* CrNbVO6 (Pna21, no. 33): r2SCAN+U crystallographic density D_x 5.20 g cm⁻³, ΔE vs. competing phases 4 meV/atom
* GdIrB2 (Pnma, no. 62): r2SCAN E_form -0.75 eV per atom